{"formula": "Zn2Sn2Bi3As", "sg": "C2", "xc": "PET-OMAD-S (machine-learned potential)", "ΔHf [eV/atom]": 0.05}